{"formula": "triclinic BaCrP2O7", "sg": "No. 2", "xc": "r2SCAN+U", "Curie Weiss temperature [K]": -3.4}
{"formula": "VCrB4", "sg": "Immm", "xc": "r2SCAN", "Curie Weiss temperature [K]": 575}
{"formula": "monoclinic VSbF5", "sg": "No. 15", "xc": "r2SCAN+U", "Curie Weiss temperature [K]": -27}
{"formula": "triclinic Y2Co(SO4)2(TeO3)2", "sg": "No. 2", "xc": "r2SCAN+U", "Curie Weiss temperature [K]": -2.2}
{"formula": "cubic Rb2MnF6", "sg": "No. 225", "xc": "r2SCAN+U", "Curie Weiss temperature [K]": -1.3}
{"formula": "CrZrNbO6", "sg": "P42nm", "xc": "r2SCAN+U", "Curie Weiss temperature [K]": -8.8}
{"formula": "trigonal Eu2Co2O2SeS", "sg": "No. 156", "xc": "r2SCAN+U", "Curie Weiss temperature [K]": -165}
{"formula": "monoclinic FeO(SO4)", "sg": "No. 15", "xc": "r2SCAN+U", "Curie Weiss temperature [K]": 6.9}
{"formula": "rhombohedral LiLa2FeO6", "sg": "No. 148", "xc": "r2SCAN+U", "Curie Weiss temperature [K]": -51}